V2MoRh [P4/mmm] by r²SCAN → unscreened plasma energy of the conduction electrons 4.79 eV, lowest unscreened intraband plasma energy over electric-field directions 4.72 eV, position of the lowest plasmon resonance 10.87 eV, localized surface plasmon resonance quality factor −ε1/ε2 at 633 nm 0.23, solar energy absorption of an opaque layer 34 %, visible light transmittance of a 10 nm film 13 %
MgAg14Sn [P4/mmm] by r²SCAN → real part ε1 of the complex permittivity for 633 nm light -18, imaginary permittivity ε″ at 633 nm 6.0
ScCo6Si6 [P6/mmm] by r²SCAN → ρ × λ (worst axis) 52.8 ×10⁻¹⁶ Ω m²
FeB-type YNi by r²SCAN → one-dimensional rms displacement of Y atoms at 298 K 0.100 Å, one-dimensional rms displacement of Ni atoms at 298 K 0.110 Å
CaYSb [P4/nmm] by PET-OMat-S (machine-learned potential) → frequency of the lowest Γ-point optical mode (negative values denote imaginary frequencies) 75.01 cm^-1
Cs3H2F [Immm], under biaxial strain of -0.75% in the (001) plane by GGA-PBEsol → frequency of the lowest Γ-point optical mode (negative values denote imaginary frequencies) 38.02 cm^-1, orientationally averaged electronic relative permittivity εr,∞ 3.007, directionally averaged long-wavelength refractive index 1.734
KFe2Te2 [Cmmm] by r²SCAN → V/N 26.4 A^3/atom
glassy Ta2O5, point defect P_O, site-averaged by r²SCAN (remark: the same calculation in HSE06 failed its lab check; a learned potential made the glass) → (+/0) defect level above the top of the valence band 2.83 eV, (0/−) defect level above the top of the valence band 2.49 eV, (+/−) defect level above the top of the valence band 2.66 eV